{"compound": "Ba2BiSnTe5", "space_group": "Cmc2_1, orthorhombic", "method": "r2SCAN+rVV10", "E_hull [meV per atom]": 23, "cohesive energy of the solid [eV/atom]": 3.62, "N(EF) [per eV per atom]": 0.20, "band-structure Sommerfeld coefficient γ_band [mJ/(mol K²)]": 4.32, "ρ [g/cm³]": 6.14, "formation energy with SOC [eV/atom]": -1.046}
{"compound": "Sr2MgCu2Zn", "space_group": "Ibam, orthorhombic", "method": "r²SCAN", "E_hull [meV per atom]": 76, "cohesive energy of the solid [eV/atom]": 2.49, "N(EF) [per eV per atom]": 0.56, "band-structure Sommerfeld coefficient γ_band [mJ/(mol K²)]": 7.92, "ρ [g/cm³]": 4.37}
{"compound": "Na4Pu3HfS8", "space_group": "R-3m", "method": "r²SCAN", "E_hull [meV per atom]": 18, "cohesive energy of the solid [eV/atom]": 4.62, "N(EF) [per eV per atom]": 0.50, "band-structure Sommerfeld coefficient γ_band [mJ/(mol K²)]": 19.0, "ρ [g/cm³]": 5.71, "formation energy with SOC [eV/atom]": -1.847}
{"compound": "Zr4C3Sb", "space_group": "P6_3/mmc, hexagonal", "method": "r²SCAN", "E_hull [meV per atom]": 1, "cohesive energy of the solid [eV/atom]": 6.98, "N(EF) [per eV per atom]": 0.24, "band-structure Sommerfeld coefficient γ_band [mJ/(mol K²)]": 4.48, "ρ [g/cm³]": 7.01, "formation energy with SOC [eV/atom]": -0.964}
{"compound": "ZnGa6Al2", "space_group": "P-6m2", "method": "r²SCAN", "E_hull [meV per atom]": 129, "cohesive energy of the solid [eV/atom]": 2.73, "N(EF) [per eV per atom]": 0.39, "band-structure Sommerfeld coefficient γ_band [mJ/(mol K²)]": 8.37, "ρ [g/cm³]": 5.80}
{"compound": "Ni2MnTe3", "space_group": "C2/m, monoclinic", "method": "r²SCAN", "E_hull [meV per atom]": 64, "cohesive energy of the solid [eV/atom]": 3.49, "N(EF) [per eV per atom]": 0.66, "band-structure Sommerfeld coefficient γ_band [mJ/(mol K²)]": 9.30, "ρ [g/cm³]": 6.89, "formation energy with SOC [eV/atom]": -0.262}
{"compound": "Nb2FeAl3", "space_group": "P63/mmc", "method": "r²SCAN", "E_hull [meV per atom]": 0.0, "cohesive energy of the solid [eV/atom]": 5.13, "N(EF) [per eV per atom]": 0.34, "band-structure Sommerfeld coefficient γ_band [mJ/(mol K²)]": 4.80, "ρ [g/cm³]": 5.91}
{"compound": "LaGdAu2Ge2", "space_group": "P3m1", "method": "r²SCAN", "E_hull [meV per atom]": 0.0, "cohesive energy of the solid [eV/atom]": 4.69, "N(EF) [per eV per atom]": 0.16, "band-structure Sommerfeld coefficient γ_band [mJ/(mol K²)]": 2.22, "ρ [g/cm³]": 10.2, "formation energy with SOC [eV/atom]": -0.954}